Simulation summary

AlGaNSb in P3m1, trigonal by r2SCAN -> density 5.067 g/cm³, mean distance to the nearest neighbour 2.118 Å, lattice constant a 3.674 Å, lattice constant c 6.518 Å, mean distance from the Ga site to its 3 nearest neighbours 2.171 Å
MgSb4Se7 in C2/m, monoclinic by HSE06 with spin–orbit coupling -> undoped carriers of each sign (300 K) 4.3e+13 per cm³, undoped carriers of each sign (600 K) 6.9e+16 per cm³, undoped carriers of each sign (900 K) 1.2e+18 per cm³